Simulation summary

Calculations on Ag12AuSb3 [Fmm2] with DFT-PBEsol yield a conventional cell volume of 1158 Å³ and a number of atoms in the cell of 64.
Calculations on cubic calcium difluoride with PBEsol+D3 yield a conventional cell volume of 158.4 Å³ and a number of formula units Z of 4.
Calculations on layered perovskite Sr2RuO4 [I4/mmm] with DFT-PBE yield a conventional cell volume of 194.0 Å³ and a number of atoms in the cell of 14.
With LAK, we obtain for tetragonal Ca1 Cu1 F1 Te1 [No. 129] a conventional cell volume of 155.9 Å³, a number of formula units Z of 2 and a volume per atom of 19.49 Å³.
Calculations on GeBi2SeTe3 [Imm2] with DFT-PBEsol yield a conventional cell volume (14 atoms) of 444.2 Å³.
Calculations on monoclinic Al4 Ga2 N3 P3 [No. 8] with PET-OMAD-S (machine-learned potential) yield a conventional cell volume (24 atoms) of 360.1 Å³.
Calculations on trigonal Ag1 Au1 In2 [No. 156] with DFT-PBEsol (remark: doubtful: the cell's symmetry or starting geometry may have kept it from a lower structure) yield a conventional cell volume (4 atoms) of 82.73 Å³.
With MACE-MPA-0 (machine-learned potential), we obtain for tetragonal As1 Ca2 K2 Sb1 [No. 99] a conventional cell volume of 213.2 Å³ and a number of formula units Z of 1.
With rev-vdW-DF2, we obtain for monoclinic Br2 I2 Pd1 [No. 13] a conventional cell volume of 298.4 Å³, a number of formula units Z of 2 and a volume per atom of 29.84 Å³.
Calculations on trigonal As1 Cu1 O4 Zn1 [No. 144] with r²SCAN+U yield a conventional cell volume of 298.0 Å³ and a number of formula units Z of 3.
Calculations on monoclinic As4 Si3 [No. 11] with DFT (r2SCAN) yield a conventional cell volume (Z = 4) of 953.4 Å³.
With DFT-PBE, we obtain for WCo2Al [Fm-3m] a conventional cell volume (16 atoms) of 202.5 Å³.
Calculations on monoclinic Mo2 O6 Sn1 [No. 4] with DFT (r2SCAN) yield a conventional cell volume of 412.9 Å³, a number of atoms in the cell of 36 and a volume per atom of 11.47 Å³.
With rev-vdW-DF2, we obtain for orthorhombic F3 H1 Tl2 [No. 71] a conventional cell volume (24 atoms) of 461.5 Å³.
With rev-vdW-DF2, we obtain for trigonal S1 Se3 W2 [No. 156] a conventional cell volume of 119.4 Å³, a number of formula units Z of 1 and a volume per atom of 19.91 Å³.
Calculations on trigonal Al2 As1 Bi3 Ga2 [No. 156] with DFT (r2SCAN) yield a conventional cell volume of 238.2 Å³ and a number of atoms in the cell of 8.